Computed values

OsB (space group #187), (30-31) surface; PBEsol; surface energy σ: 3.62 J/m^2